Computed values

Calculations on SmOs4B4 (space group P42/n) with r²SCAN yield an enthalpy of formation of -0.44 eV/atom.
With RPA@PBEsol, we obtain for RhCuAl2 (space group P4/mmm, tetragonal) (remark: doubtful: it includes the strain energy of another functional's geometry) an enthalpy of formation of -0.65 eV/atom.
Calculations on K2AuInI6 (space group R3, rhombohedral) with r²SCAN+rVV10 yield an enthalpy of formation of -0.88 eV/atom.
With r²SCANh, we obtain for CsTe4 (space group P21/c, monoclinic) an enthalpy of formation of -0.49 eV/atom.
With r²SCAN, we obtain for MgGa5 (space group C2/m) an enthalpy of formation of 0.02 eV/atom.
With PBEsol, we obtain for Fe2CoPt (space group I4/mmm, tetragonal) an enthalpy of formation of -0.07 eV/atom.
With HSE06, we obtain for NiCuGaAl (space group F-43m, cubic) (remark: doubtful: it includes the strain energy of another functional's geometry) an enthalpy of formation of -0.37 eV/atom.
Calculations on Y6Au2S (space group P21/c, monoclinic) with r²SCAN yield an enthalpy of formation of -0.96 eV/atom.
Calculations on ZnZrSe3 (space group P-3m1, trigonal) with r²SCAN yield an enthalpy of formation of -1.22 eV/atom.
Calculations on beta-divanadium nitride with HSE06 yield an enthalpy of formation of -1.09 eV/atom. In experiments on it, the formation enthalpy is -264.5 kJ/mol, or -0.9138 eV/atom (298 K).
Calculations on Ba4PdSI2 (space group P2/m, monoclinic) with r²SCAN+rVV10 yield an enthalpy of formation of -1.55 eV/atom.
Calculations on Sc4SbS2 (space group Cmcm, orthorhombic) with r²SCAN yield an enthalpy of formation of -1.62 eV/atom.
With r²SCAN+U, we obtain for LiBa4MnWTeO12 (space group R3m, rhombohedral) an enthalpy of formation of -2.56 eV/atom.
Calculations on MgGeF4 (space group C2, monoclinic) with r²SCAN+rVV10 yield an enthalpy of formation of -3.00 eV/atom.
With r²SCAN+U, we obtain for Tl2Mn(SeO4)2·6H2O (space group P21/c) an enthalpy of formation of -1.12 eV/atom.
With r²SCAN+D3(BJ), we obtain for Zr2TiS3H3Cl3 (space group Cm, monoclinic) an enthalpy of formation of -1.49 eV/atom.
Calculations on tetragonal perovskite strontium stannate with r²SCAN yield an enthalpy of formation of -2.51 eV/atom.
Calculations on WPt6Ag (space group P4/mmm, tetragonal) with r²SCAN yield an enthalpy of formation of -0.20 eV/atom.
With r²SCAN, we obtain for ZrSnO4 (space group Pca21, orthorhombic) an enthalpy of formation of -2.77 eV/atom.
Calculations on Sc2TiRh3 (space group P4/mmm, tetragonal) with r²SCAN+SOC yield an enthalpy of formation of -0.98 eV/atom.
With rVV10, we obtain for C4H6N6O3 (space group C2/c, monoclinic) an enthalpy of formation of -0.12 eV/atom.
With PBEsol, we obtain for CaPtGaAl2 (space group I4mm, tetragonal) an enthalpy of formation of -0.75 eV/atom.
With r²SCAN, we obtain for B2 LaCd an enthalpy of formation of -0.37 eV/atom.
With r²SCAN, we obtain for PdTiO4 (space group P21/c, monoclinic) (no spin) an enthalpy of formation of -1.88 eV/atom.
With r²SCAN+rVV10, we obtain for Ca5Se4S (space group Immm) an enthalpy of formation of -2.36 eV/atom.
Calculations on Hf4Ta2NbC7 (space group C2/m, monoclinic) with PET-MAD-S 1.6 (machine-learned potential) yield an enthalpy of formation of -0.98 eV/atom.
With optB86b-vdW, we obtain for LaScNi2 (space group Amm2, orthorhombic) (remark: doubtful: it includes the strain energy of another functional's geometry) an enthalpy of formation of -0.38 eV/atom.
Calculations on Zr12O13 (space group C2, monoclinic) with r²SCAN yield an enthalpy of formation of -2.98 eV/atom.
Calculations on BaZn2Ga2 (space group I4/mmm, tetragonal) with r²SCAN yield an enthalpy of formation of -0.36 eV/atom.
Calculations on Ba2PtF6 (space group Cmce, orthorhombic) with r²SCAN yield an enthalpy of formation of -3.21 eV/atom.
With r²SCAN, we obtain for La2FePt3Ge4 (space group P-4m2) an enthalpy of formation of -0.90 eV/atom.
Calculations on FeB-type hafnium monosilicide with OFR2 yield an enthalpy of formation of -0.80 eV/atom. Experiment gives it a formation enthalpy of -34 kcal/mol (298 K, listed as formation energy).